Calculations on RbCsGeBr3Cl in I4mm with r²SCAN (remark: doubtful: the cell and its end members may not have kept one structure) yield an energy of mixing from CsRbGeBr4 and CsRbGeCl4 in the I4mm structure of 14.65 meV/atom.